DFT results

compound & symmetry & functional & result \\
\hline
tetragonal Cs$_2$NaUOF$_5$ & No. 107 & r2SCAN+U & zz component of the Cs electric-field-gradient tensor in its principal axis system -4.49 ×10²¹ V/m²; Cs quadrupolar asymmetry parameter η$_Q$ 0.18; magnitude of C$_Q$(Cs) 0.372 MHz; highest nuclear quadrupole resonance frequency of cesium 0.079 MHz; zz component of the Na electric-field-gradient tensor in its principal axis system -0.042 ×10²¹ V/m²; Na quadrupolar asymmetry parameter η$_Q$ 0.62 \\
tetragonal Cs$_3$VBr$_7$ & No. 127 & r2SCAN+U+rVV10 & zz component of the V electric-field-gradient tensor in its principal axis system 9.51 ×10²¹ V/m²; V quadrupolar asymmetry parameter η$_Q$ 0.03; magnitude of C$_Q$(V) 12.0 MHz; highest nuclear quadrupole resonance frequency of vanadium 2.56 MHz \\
tetragonal C$_{10}$H$_6$Br$_4$Cl$_2$HgN$_2$ & No. 117 & r2SCAN+rVV10 & zz component of the N electric-field-gradient tensor in its principal axis system -6.45 ×10²¹ V/m²; magnitude of C$_Q$(N) 3.19 MHz; highest nuclear quadrupole resonance frequency of nitrogen 2.57 MHz; zz component of the Br electric-field-gradient tensor in its principal axis system 78.2 ×10²¹ V/m²; Br quadrupolar asymmetry parameter η$_Q$ 0.07 \\
tetragonal GdYCu$_2$O$_2$Te$_2$ & No. 99 & r2SCAN & zz component of the Cu electric-field-gradient tensor in its principal axis system -0.66 ×10²¹ V/m²; Cu quadrupolar asymmetry parameter η$_Q$ 0.30; magnitude of C$_Q$(Cu) 3.51 MHz; highest nuclear quadrupole resonance frequency of copper 1.78 MHz; zz component of the O electric-field-gradient tensor in its principal axis system 0.37 ×10²¹ V/m²; O quadrupolar asymmetry parameter η$_Q$ 0.78 \\
tetragonal Sc$_5$Au$_4$Sn & No. 123 & r2SCAN & zz component of the Sn electric-field-gradient tensor in its principal axis system -15.5 ×10²¹ V/m²; Sn quadrupolar asymmetry parameter η$_Q$ 0.00 \\
rhombohedral SrEuTe$_2$ & No. 166 & r2SCAN+rVV10 & zz component of the Sr electric-field-gradient tensor in its principal axis system -0.19 ×10²¹ V/m²; Sr quadrupolar asymmetry parameter η$_Q$ 0.00; magnitude of C$_Q$(Sr) 1.43 MHz; highest nuclear quadrupole resonance frequency of strontium 0.238 MHz; zz component of the Eu electric-field-gradient tensor in its principal axis system 0.30 ×10²¹ V/m²; Eu quadrupolar asymmetry parameter η$_Q$ 0.00 \\
tetragonal YCuSb$_2$ & No. 129 & r2SCAN & zz component of the Y electric-field-gradient tensor in its principal axis system 0.87 ×10²¹ V/m²; Y quadrupolar asymmetry parameter η$_Q$ 0.00; zz component of the Cu electric-field-gradient tensor in its principal axis system 0.12 ×10²¹ V/m²; Cu quadrupolar asymmetry parameter η$_Q$ 0.00; magnitude of C$_Q$(Cu) 0.614 MHz; highest nuclear quadrupole resonance frequency of copper 0.307 MHz \\
orthorhombic CuMnSn$_2$Se$_5$ & No. 36 & r2SCAN & zz component of the Cu electric-field-gradient tensor in its principal axis system 0.69 ×10²¹ V/m²; Cu quadrupolar asymmetry parameter η$_Q$ 0.84; magnitude of C$_Q$(Cu) 3.66 MHz; highest nuclear quadrupole resonance frequency of copper 2.03 MHz; zz component of the Mn electric-field-gradient tensor in its principal axis system 1.54 ×10²¹ V/m²; Mn quadrupolar asymmetry parameter η$_Q$ 0.86 \\
Li6H5F & C2/m & r2SCAN & zz component of the F electric-field-gradient tensor in its principal axis system 0.042 ×10²¹ V/m²; F quadrupolar asymmetry parameter η$_Q$ 0.59 \\
trigonal BaMgCdAs$_2$ & No. 156 & r2SCAN+rVV10 & zz component of the Ba electric-field-gradient tensor in its principal axis system -2.99 ×10²¹ V/m²; Ba quadrupolar asymmetry parameter η$_Q$ 0.00; magnitude of C$_Q$(Ba) 17.1 MHz; highest nuclear quadrupole resonance frequency of barium 8.53 MHz; zz component of the Mg electric-field-gradient tensor in its principal axis system 0.053 ×10²¹ V/m²; Mg quadrupolar asymmetry parameter η$_Q$ 0.00 \\
PrSmNBr3 & C2/m & r2SCAN+rVV10 & zz component of the N electric-field-gradient tensor in its principal axis system 1.92 ×10²¹ V/m²; N quadrupolar asymmetry parameter η$_Q$ 0.16; magnitude of C$_Q$(N) 0.948 MHz; highest nuclear quadrupole resonance frequency of nitrogen 0.749 MHz \\
orthorhombic Sc$_2$NiPdGa$_4$ & No. 38 & r2SCAN & zz component of the Ni electric-field-gradient tensor in its principal axis system 2.57 ×10²¹ V/m²; Ni quadrupolar asymmetry parameter η$_Q$ 0.58; magnitude of C$_Q$(Ni) 10.1 MHz; highest nuclear quadrupole resonance frequency of nickel 5.30 MHz; zz component of the Pd electric-field-gradient tensor in its principal axis system 4.13 ×10²¹ V/m²; Pd quadrupolar asymmetry parameter η$_Q$ 0.25 \\
tetragonal Ca$_2$Ni$_4$RhAs$_3$ & No. 115 & r2SCAN & zz component of the Ca electric-field-gradient tensor in its principal axis system -0.67 ×10²¹ V/m²; Ca quadrupolar asymmetry parameter η$_Q$ 0.50; magnitude of C$_Q$(Ca) 0.664 MHz; highest nuclear quadrupole resonance frequency of calcium 0.139 MHz; zz component of the Rh electric-field-gradient tensor in its principal axis system 1.87 ×10²¹ V/m²; Rh quadrupolar asymmetry parameter η$_Q$ 0.00 \\
monoclinic Ca$_2$Mg$_3$Pt$_2$Sn & No. 8 & r2SCAN & zz component of the Sn electric-field-gradient tensor in its principal axis system -3.00 ×10²¹ V/m²; Sn quadrupolar asymmetry parameter η$_Q$ 0.50 \\
monoclinic ZnPdScO$_4$ & No. 15 & r2SCAN & zz component of the Zn electric-field-gradient tensor in its principal axis system 1.12 ×10²¹ V/m²; Zn quadrupolar asymmetry parameter η$_Q$ 0.20; magnitude of C$_Q$(Zn) 3.30 MHz; highest nuclear quadrupole resonance frequency of zinc 0.982 MHz; zz component of the Sc electric-field-gradient tensor in its principal axis system 1.53 ×10²¹ V/m²; Sc quadrupolar asymmetry parameter η$_Q$ 0.66 \\
α-NH$_4$B$_5$O$_6$(OH)$_4$·2H$_2$O & - & r2SCAN+rVV10 & zz component of the N electric-field-gradient tensor in its principal axis system -0.28 ×10²¹ V/m²; N quadrupolar asymmetry parameter η$_Q$ 0.35; magnitude of C$_Q$(N) 0.138 MHz; highest nuclear quadrupole resonance frequency of nitrogen 0.116 MHz \\
MoNiGe & Pnma & r2SCAN & zz component of the Mo electric-field-gradient tensor in its principal axis system 4.21 ×10²¹ V/m²; Mo quadrupolar asymmetry parameter η$_Q$ 0.25; magnitude of C$_Q$(Mo) 2.24 MHz; highest nuclear quadrupole resonance frequency of molybdenum 0.663 MHz; zz component of the Ni electric-field-gradient tensor in its principal axis system 1.27 ×10²¹ V/m²; Ni quadrupolar asymmetry parameter η$_Q$ 0.66 \\
orthorhombic Ca$_2$YIn$_2$ & No. 62 & r2SCAN & zz component of the Y electric-field-gradient tensor in its principal axis system 1.51 ×10²¹ V/m²; Y quadrupolar asymmetry parameter η$_Q$ 0.60 \\
Na3AgZr2Se6 & C2/m & r2SCAN & zz component of the Ag electric-field-gradient tensor in its principal axis system 2.37 ×10²¹ V/m²; Ag quadrupolar asymmetry parameter η$_Q$ 0.17; zz component of the Zr electric-field-gradient tensor in its principal axis system -1.18 ×10²¹ V/m²; Zr quadrupolar asymmetry parameter η$_Q$ 0.24; magnitude of C$_Q$(Zr) 5.02 MHz; highest nuclear quadrupole resonance frequency of zirconium 1.49 MHz \\
monoclinic AgP$_3$S$_6$ & No. 13 & r2SCAN+rVV10 & zz component of the Ag electric-field-gradient tensor in its principal axis system 6.33 ×10²¹ V/m²; Ag quadrupolar asymmetry parameter η$_Q$ 0.34 \\
BaHfSi3O9 & P-6c2 & r2SCAN & zz component of the Ba electric-field-gradient tensor in its principal axis system 14.0 ×10²¹ V/m²; Ba quadrupolar asymmetry parameter η$_Q$ 0.00; magnitude of C$_Q$(Ba) 79.9 MHz; highest nuclear quadrupole resonance frequency of barium 39.9 MHz; zz component of the Hf electric-field-gradient tensor in its principal axis system 0.044 ×10²¹ V/m²; Hf quadrupolar asymmetry parameter η$_Q$ 0.00 \\
Rh2SiSb & P21/m & r2SCAN & zz component of the Si electric-field-gradient tensor in its principal axis system -2.46 ×10²¹ V/m²; Si quadrupolar asymmetry parameter η$_Q$ 0.93; zz component of the Sb electric-field-gradient tensor in its principal axis system -12.9 ×10²¹ V/m²; Sb quadrupolar asymmetry parameter η$_Q$ 0.99; magnitude of C$_Q$(Sb) 169 MHz; highest nuclear quadrupole resonance frequency of antimony 44.8 MHz \\
orthorhombic TaVSn & No. 63 & r2SCAN & zz component of the Ta electric-field-gradient tensor in its principal axis system 19.7 ×10²¹ V/m²; Ta quadrupolar asymmetry parameter η$_Q$ 0.05; magnitude of C$_Q$(Ta) 1513 MHz; highest nuclear quadrupole resonance frequency of tantalum 324 MHz; zz component of the V electric-field-gradient tensor in its principal axis system 3.76 ×10²¹ V/m²; V quadrupolar asymmetry parameter η$_Q$ 0.38 \\
Ba2BiScTi2O9 & Cmmm & r2SCAN & zz component of the Ti electric-field-gradient tensor in its principal axis system 2.54 ×10²¹ V/m²; Ti quadrupolar asymmetry parameter η$_Q$ 0.34; magnitude of C$_Q$(Ti) 15.1 MHz; highest nuclear quadrupole resonance frequency of titanium 3.21 MHz \\